Computed values

We ran r2SCAN+U on Ca2NiPoO6 (space group P21/c) and found that its E_above_hull is 17 meV/atom, its density is 5.98 g cm⁻³ and its ΔH_f (incl. SOC) is -1.939 eV atom⁻¹. When In3Te4 (space group R-3m) (+1.5% uniaxial strain along [1-100]) is calculated with r2SCAN+D3(BJ)-ATM+SOC, the near-Fermi-level density of states (DOS, window half-width ≈ 0.2 eV) is 0.206 states/eV per atom. When the (10-11) facet of strontium platinum antimonide SrPtSb (space group P-6m2) (terminated by Pt over Sr) is calculated with r2SCAN+rVV10, the WF is 3.88 eV. We ran LDA on InGaAlAs3 (space group Cc) (on the lattice of InGaAlP3) and found that its calculated band gap is 1.23 eV. We ran r2SCAN+rVV10 on amorphous silicon yttrium oxynitride (Y/(Si+Y) = 0.18, N/(N+O) = 0.39) (remark: a learned potential made the glass) and found that its 300 K min. thermal conductivity (Cahill-Pohl) is 1.2 W m⁻¹ K⁻¹, its high-T Cahill-Watson-Pohl minimum thermal conductivity is 1.5 W m⁻¹ K⁻¹, its longitudinal speed of sound is 7.10 km s⁻¹ and its v_T is 3.97 km s⁻¹. We ran HSEsol on the strontium scandium titanium oxide SrSc2TiO6 (space group P4/mmm) and found that its calculated lowest direct bandgap is 1.134 eV. When Sc4GeTe3 (space group I4/mmm) is calculated with r²SCAN, the volume-normalized absorption cross section of a small nanosphere in water (400–700 nm) is 15 μm²/μm³ and the volume-normalized absorption cross section of a small nanosphere in water (700–1350 nm) is 10 μm²/μm³. We ran r2SCAN+rVV10 on the cadmium indium chloride Cd3In4Cl10 (space group I4/mmm) and found that its E_above_hull is 61 meV/atom, its E_coh is 2.81 eV atom⁻¹ and its density is 4.03 g cm⁻³. We ran HSE on intermetallic Fe2RhAu (space group I4/mmm) and found that its calculated band gap is 0.00 eV. When P substituting for As in Na2RaAs2 (space group I4/mmm) (1 in 18) is calculated with r2SCAN+D3(BJ)+SOC (remark: doubtful: it includes the strain energy of another functional's geometry), the energy of substitution is 0.22 eV. We ran r2SCAN shifted to the HSE06 gap on the potassium platinum silver hydride KPtAgH6 (space group P312) and found that its threshold energy for direct absorption of 1 per micrometer is 3.87 eV, its calculated absorption threshold measured from the band-gap energy is 0.86 eV, its threshold energy for direct absorption of 10 per micrometer is 4.01 eV, its direct optical absorption coefficient α at λ = 589 nm is 0.00 per μm and its ideal PCE at 0.5 μm absorber thickness (direct transitions only) is 0.1 %. We ran r²SCAN on SrHfO3 (space group R-3c) and found that its volume is 13.7 Å³/atom. When the yttrium niobium nitride YNbN2 (space group P63/mmc) is calculated with r2SCAN with spin–orbit coupling (remark: The undoped crystal's own electrons and holes change the coefficient by 10 μV/K or more up to 10¹⁸ per cm³ at 300 K, up to 10¹⁹ at 600 K and up to 10²⁰ at 900 K, and the second set's often at heavier doping and lower temperature too. Those values hang on the gap, and on giving electrons and holes the same relaxation time. r2SCAN usually makes a gap too narrow. HSE06 gives these bands a gap of 0.35 eV), the electrical conductivity per relaxation time σ/τ of the undoped material at 300 K is 0.47 ×10¹⁸ per Ω m s, the electrical conductivity per relaxation time σ/τ of the undoped material at 600 K is 2.2 ×10¹⁸ per Ω m s and the electrical conductivity per relaxation time σ/τ of the undoped material at 900 K is 4.6 ×10¹⁸ per Ω m s. We ran PET-OMat-S (machine-learned potential) on La2Ni2Sn (space group Immm) (remark: without LO-TO splitting) and found that its highest phonon wavenumber at q = 0 (without LO–TO splitting) is 164 cm^-1. We ran HSE on the cesium copper silver arsenide Cs4CuAgAs2 (space group C2/m) and found that its calculated band gap is 1.70 eV. We ran r²SCAN on hexagonal Mn3Sn and found that its maximum phonon wavenumber is 234 cm^-1, its average phonon frequency is 153 cm^-1, its equivalent Debye temperature for the first phonon frequency moment is 294 K, its widest phononic band gap is 0 cm^-1, its phonon zero-point energy E_ZP is 28.5 meV/atom and its specific isochoric heat capacity c_v at T = 298 K is 0.335 J/(g K).